Simulation summary

## Ca3N2 (space group P-3m1)
DFT-PBEsol results
unit-cell volume: 84.28 Å³
number of formula units Z: 1